First-principles data

PBEsol predicts that Au3Ag2MgCa (space group #5) has a cell volume of 265.8 Å³ and a number of atoms in the cell of 14.